Calculated properties

We ran r²SCAN on Fe2CoSi (Immm) and found that its C11 is 257 GPa, its C12 is 163 GPa, its C13 is 161 GPa, its C22 is 368 GPa, its C23 is 69.8 GPa and its C33 is 332 GPa.
When orthorhombic KV2SbO8 (Pnma, orthorhombic) is calculated with r²SCAN, the C11 is 46.4 GPa, the C12 is 25.8 GPa, the C13 is 10.7 GPa, the C22 is 148 GPa, the C23 is 18.9 GPa and the C33 is 68.5 GPa.
We ran r²SCAN on cubic ZrRh7 (Fm-3m, cubic) and found that its C11 is 381 GPa, its C12 is 188 GPa and its C44 is 172 GPa.
When orthorhombic La3Pt4In4 (Immm, orthorhombic) is calculated with r²SCAN, the C44 is 22.7 GPa, the C55 is 11.8 GPa and the C66 is 63.1 GPa.
We ran r²SCAN on orthorhombic CrNiIr2 (Pmmm, orthorhombic) and found that its C11 is 464 GPa, its C12 is 190 GPa, its C13 is 102 GPa, its C22 is 359 GPa, its C23 is 186 GPa and its C33 is 500 GPa.
When tetragonal YTiSn (P4/nmm, tetragonal) is calculated with r²SCAN, the C11 is 115 GPa, the C12 is 78.0 GPa, the C13 is 44.8 GPa, the C33 is 162 GPa, the C44 is 44.7 GPa and the C66 is 85.9 GPa.
When RhTi2Te4 (C2/m) is calculated with r²SCAN, the C46 is 8.6 GPa.
When trigonal Mn2Ga2S5 (P-3m1, trigonal) is calculated with r2SCAN+rVV10, the C11 is 116 GPa, the C12 is 43.2 GPa, the C13 is 18.7 GPa, the C33 is 61.4 GPa, the C44 is 15.9 GPa and the C14 is 1.5 GPa.
We ran r²SCAN on monoclinic Ca8AgGa2 (C2/m, monoclinic) and found that its C46 is 2.1 GPa.
When orthorhombic BaCa2Pd (Cmcm, orthorhombic) is calculated with r²SCAN, the C11 is 40.4 GPa, the C12 is 17.2 GPa, the C13 is 18.5 GPa, the C22 is 24.8 GPa, the C23 is 12.4 GPa and the C33 is 30.1 GPa.
When Hg2CdO2(SO4) (P-1) is calculated with r²SCAN, the C45 is 1.4 GPa, the C46 is -2.7 GPa and the C56 is -2.6 GPa.
When orthorhombic La4NiSn8 (Pmm2, orthorhombic) is calculated with r²SCAN, the C11 is 125 GPa, the C12 is 40.2 GPa, the C13 is 37.0 GPa, the C22 is 105 GPa, the C23 is 43.3 GPa and the C33 is 68.9 GPa.
We ran r²SCAN on orthorhombic Nb3W3Mo2 (Immm, orthorhombic) and found that its C44 is 81.3 GPa, its C55 is 84.2 GPa and its C66 is 137 GPa.
When monoclinic MgCu2Ga4 (C2/m, monoclinic) is calculated with r²SCAN (remark: elastically unstable), the C46 is -18.8 GPa.
We ran r2SCAN+U on monoclinic CaMn2SbO4 (C2/c, monoclinic) and found that its C11 is 247 GPa, its C12 is 120 GPa, its C13 is 82.0 GPa, its C22 is 186 GPa, its C23 is 70.8 GPa and its C33 is 131 GPa.
We ran r²SCAN on MnPd9Zn2 (P4/mmm) and found that its C11 is 197 GPa, its C12 is 151 GPa, its C13 is 153 GPa, its C33 is 198 GPa, its C44 is 71.0 GPa and its C66 is 69.0 GPa.